PBEsol with spin–orbit coupling predicts that MgTa3Ru4 (I4/mmm) has a temperature coefficient of resistance (TCR) at 300 K of 0.36 % per K, a volume resistivity at 77 K of 6.9 μΩ·cm, a resistivity of a 8 nm nanowire along the most favorable of the three axes at 300 K of 54 μΩ·cm, a current-weighted electron mean free path at 300 K of 5.4 nm, a τ_Drude (300 K) of 9.5 fs and a Wiedemann–Franz electronic thermal conductivity at 300 K of 16 W m⁻¹ K⁻¹.
r2SCAN gives Sr2AgO3 (Immm) a modulus of rigidity of 50.6 GPa, an elastic modulus of 130 GPa, a Poisson's ratio σ of 0.28, a D_calc of 5.85 g/cm^3, a bulk modulus under hydrostatic loading of 92.4 GPa and a universal elastic anisotropy (A_U) of 1.2.
r2SCAN gives TlAsF4 (C2) a Tl 6s electron count per atom (filled states) of 1.9, an occupied Tl 6s band centre relative to the VBM of -1.85 eV, a Tl 6p electron count per atom (filled states) of 0.4, an occupied Tl 6p band centre relative to the VBM of -2.78 eV, an As 4s electron count per atom (filled states) of 1.5 and an occupied As 4s band centre relative to the VBM of -6.59 eV.
PET-OMat-S (machine-learned potential) gives PdPt2PTe (P2_1/m) a mean atomic volume of 18.6 Å^3/atom.
r2SCAN predicts that La2Rh4SnAs3 (P-4m2) has an ε_1 at 633 nm of -0.01 and an imaginary part of the dielectric function at 633 nm of 15.
r2SCAN+U predicts that ScTi2VO6 (P1) has a nearest-neighbour Ti–O distance of 1.89 Å, a nearest-neighbour Sc–O distance of 2.02 Å and a nearest-neighbour V–O distance of 2.09 Å.
AM05 predicts that a (10-10)-oriented film of La6In2Sb (thickness t ≈ 8 Å (ordered-cell indices), Ga substitution at the outermost In sites) has a theoretical bandgap energy of 0.00 eV.
r2SCAN predicts that CsC2N5 (C2/c) has a compression modulus of 15 GPa.
r2SCAN gives Mg2NbN3 (C2/c) an optical dielectric constant calculated with r2SCAN of 6.04.
r2SCAN predicts that tetragonal Cu3SnS4 has an imaginary dielectric function ε_2 (interband only) at 0.5 eV of 20, an imaginary dielectric function ε_2 (interband only) at 0.75 eV of 4.7, an imaginary dielectric function ε_2 (interband only) at 1 eV of 2.2, an imaginary dielectric function ε_2 (interband only) at 1.25 eV of 0.81, an imaginary dielectric function ε_2 (interband only) at 1.5 eV of 0.64 and an imaginary dielectric function ε_2 (interband only) at 2 eV of 4.1.
r2SCAN+rVV10 predicts that Cu2CdGeSe3S (Cm) has a modulus of rigidity of 25 GPa and an elastic modulus of 68 GPa.
r2SCAN predicts that Si substituting for Al in NiZnAl4 (Fddd) (1 in 16) has a mean density of states in a window of roughly ±0.4 eV centred on E_F of 0.272 states/eV per atom.
r2SCAN predicts that Rh2IrAl8 (Cm) has an unscreened intraband plasma energy of 4.34 eV, a lowest bare plasma energy over all polarisations of 3.09 eV, a lowest plasmon energy of 18.45 eV, an opaque-surface solar absorptance α_sol of 44 %, a VLT (10 nm film) of 28 % and a hyperbolic spectral bandwidth Δ(ħω) of 0.00 eV.
r2SCAN predicts that Ca2HfNbAs4 (P2/m) has a wavelength of the reflectance dip of 480 nm and a minimum reflectance of the dip of 32 %.
PBEsol gives ordered Rb0.2K0.8F (C2/m) a static dielectric constant κ of 6.5.
r2SCAN gives BaSr2Ga2Al3 (P63/mmc) an imaginary dielectric function ε_2 (interband only) at 3 eV of 13 and an imaginary dielectric function ε_2 (interband only) at 5 eV of 5.8.
HSE06 gives MgCd2HgTe4(11-20) surface (R3m) (4.6 Å thick film) a theoretical bandgap energy of 2.67 eV.
rev-vdW-DF2 gives MoSTe (P6_3mc) a heat of formation of -0.60 eV per atom.
PET-OMat-S (machine-learned potential) gives Rb2PbBr4 (C2/m) (remark: doubtful: it relaxed to a cell whose proportions differ from the given one's by over 8%) a heat of formation of -1.54 eV per atom.
r2SCAN gives CaYNi4Si4 (P4/mmm) an EFG tensor eigenvalue V_zz for Ni of -0.32 ×10²¹ V/m², an EFG asymmetry parameter η at the Ni site of 0.84, an absolute value of the nuclear quadrupole coupling constant of nickel of 1.27 MHz and a highest nuclear quadrupole resonance frequency of nickel of 0.704 MHz.
r2SCAN gives TmNi2P2 (I4/mmm) (remark: metallic, and in good metals electrons carry most of the heat) a ratio of bulk to shear moduli (K/G) of 1.79, a speed of sound (longitudinal) of 5.80 km/s, a transverse wave speed c_T of 3.28 km/s, an average speed of sound of 3.65 km/s, a Debye temperature θ_D of 456 K and a glass limit of κ_lat of 1.2 W m⁻¹ K⁻¹.
r2SCAN with HSE06 band edges gives a Se-for-P substitution in 2-manganese tetraphosphide (Wyckoff position 2i (0.3, 0.65, 0.42), at the chemical potential limit that most favours the defect) (remark: further charges may be stable) a defect formation enthalpy with the Fermi energy at midgap of 1.19 eV.
r2SCAN predicts that Mg6IrCu5 (Cmmm) (remark: metallic, and in good metals electrons carry most of the heat) has a ratio of bulk to shear moduli (K/G) of 2.50, a speed of sound (longitudinal) of 4.70 km/s, a transverse wave speed c_T of 2.40 km/s, an average speed of sound of 2.69 km/s, a Debye temperature θ_D of 324 K and a glass limit of κ_lat of 0.87 W m⁻¹ K⁻¹.
r2SCAN+U+rVV10 gives caesium chromium triiodide (Pbcn) an n-type DOS effective mass of 9.4 m₀, an effective conduction band density of states (300 K) of 7.3e+20 per cm³, an energy of the next same-spin conduction band above the lowest conduction band of 0.00 eV, a m_h* of 3.6 m₀, a valence-band density-of-states effective mass of 4.1 m₀ and a valence-band effective DOS at 300 K of 2.1e+20 per cm³.
HSE06 gives KAuSe(0 1 0) surface (Cmcm) (12.2 Å thick film) a theoretical minimum direct band gap of 2.796 eV.
r2SCAN gives 312 MAX phase Zr3SnC2 a density of states at the Fermi energy of 0.28 per eV per atom.
HSE06 predicts that Zn3S2Se (Immm) has a heat of formation of -0.61 eV per atom.
r2SCAN+rVV10 gives BaLu2Te4 (Pnma) a first moment of the normalized barium partial phonon density of states of 81 cm⁻¹, a first moment of the normalized lutetium partial phonon density of states of 92 cm⁻¹ and a first moment of the normalized tellurium partial phonon density of states of 101 cm⁻¹.
Boltzmann equation in r2SCAN+U gives NiAsO3 (P-31m) (temperature: 300) a r2SCAN+U BTE mode-averaged phonon linewidth normalized by frequency at 300 K of 1.40 % and a wave-like tunneling fraction of the lattice thermal conductivity at 300 K from the Boltzmann transport equation with r2SCAN+U of 1.00 %.
r2SCAN+rVV10 gives YAgCuTe3 (P2_1/m) an unscreened intraband plasma energy of 2.29 eV, a lowest bare plasma energy over all polarisations of 1.32 eV, a lowest plasmon energy of 15.33 eV, an opaque-surface solar absorptance α_sol of 64 %, a VLT (10 nm film) of 52 % and a hyperbolic spectral bandwidth Δ(ħω) of 0.00 eV.
HSE06+BSE gives B2 strontium monotelluride (pressure: 2 GPa) a 50th-percentile optical transition energy of 4.375 eV.
r2SCAN gives LaCuAgIn (F-43m) a CIELAB lightness L* of 81, a CIE 1976 a* coordinate of 0.00, a CIELAB b* of 21 and a colour coordinate C* (CIELAB) of 21.